{"compound": "Si: silicon with 1 B and 3 O added, and 1 Si removed, in charge state −1, structure cee8ff", "method": "PBEsol", "energy referenced to the starting point [eV]": -0.88}